When Sc₄Ga₃BN₈ (Pm, no. 6) is calculated with DFT (PBE), the cell volume V (Z = 1) is 198.5 Å³ and the volume per atom is 12.41 Å³.

When Ba2SrV2O8 (R-3m) is calculated with r2SCAN meta-GGA, the unit cell volume (hexagonal axes, Z = 3) is 602.5 Å³.

When HfTiO4 (Pmc21) is calculated with DFT (PBE) (remark: doubtful), the conventional cell volume is 225.7 Å³ and the number of atoms in the cell is 12.

We ran MACE-MPA-0 (machine-learned potential) on CrTa3N4 (R-3m) and found that its conventional cell volume (hexagonal axes, 24 atoms) is 245.3 Å³.

When TiO₂ (P3₂21, no. 154) is calculated with DFT (PBE), the unit cell volume is 181.5 Å³ and the number of formula units Z is 3.

When Ti₅CN₃ (P1, no. 1) is calculated with r2SCAN meta-GGA, the conventional cell volume is 670.3 Å³, the number of formula units Z is 7 and the volume per atom is 10.64 Å³.

When PtGeO (Pca21) is calculated with r2SCAN meta-GGA, the unit cell volume (Z = 4) is 167.6 Å³.

When Nb₆AlIn (Pm3̄, no. 200) is calculated with DFT (PBE), the unit cell volume is 145.3 Å³ and the number of formula units Z is 1.

We ran r2SCAN meta-GGA on WSiC₂ (P3m1, no. 156) and found that its volume of the conventional unit cell is 91.90 Å³, its number of atoms in the cell is 8 and its volume per atom is 11.49 Å³.

We ran LAK on chalcopyrite-type ZnSiP₂ and found that its unit-cell volume (16 atoms) is 311.2 Å³.

When MgSiO₃ ilmenite is calculated with DFT (PBE), the unit cell volume (hexagonal axes) is 273.6 Å³ and the number of formula units Z is 6.

When MgAuScSiS₄ (P2₁/c, no. 14) is calculated with r2SCAN+rVV10, the unit cell volume (Z = 4) is 644.8 Å³.

When Y₂AlSi₃ (Imm2, no. 44) is calculated with BEEF-vdW, the unit cell volume is 236.6 Å³, the number of atoms in the cell is 12 and the volume per atom is 19.72 Å³.

When KBiHf₂O₆ (Amm2, no. 38) is calculated with r2SCAN meta-GGA, the conventional cell volume (20 atoms) is 280.3 Å³ and the volume per atom is 14.02 Å³.

We ran r2SCAN+rVV10 on WMo₂Se₆ (P6̄m2, no. 187) and found that its unit cell volume is 191.5 Å³, its number of formula units Z is 1 and its volume per atom is 21.28 Å³.

When B6As (R-3m) is calculated with DFT (PBEsol), the unit cell volume (hexagonal axes, 42 atoms) is 385.7 Å³.

We ran DFT-LDA on GaAs and found that its unit cell volume (8 atoms) is 178.6 Å³.

We ran MACE-MPA-0 (machine-learned potential) on HfSi₃C₂Ge₂ (P3m1, no. 156) and found that its conventional cell volume is 120.6 Å³ and its number of formula units Z is 1.

When Ti5Fe4Au (P4/mmm) is calculated with r2SCAN meta-GGA, the unit cell volume (10 atoms) is 141.9 Å³ and the volume per atom is 14.19 Å³.

When LiH₄BO₄ (C2, no. 5) is calculated with r2SCAN+rVV10, the unit cell volume (20 atoms) is 145.8 Å³.

When NaFeO₂ (P6₃/mmc, no. 194) is calculated with r2SCAN+U, the unit cell volume (Z = 2) is 85.44 Å³.

We ran DFT (PBE) on NiCuAl (Imm2, no. 44) and found that its conventional cell volume is 73.17 Å³ and its number of atoms in the cell is 6.

We ran r2SCAN meta-GGA on ErNiAl₂ (Cmcm, no. 63) and found that its cell volume V is 275.4 Å³ and its number of atoms in the cell is 16.

When Tl₂PbHgI₆ (P1, no. 1) is calculated with r2SCAN+rVV10, the cell volume V (10 atoms) is 430.7 Å³.